DFT results

With r2SCAN+DMFT on the frontier bands at 600 K, we obtain for copper trifluoride (space group R-3c) (bands: r2scan, kelvin: 600) an instantaneous local moment along one axis by DMFT on the frontier bands of 1.98 μB.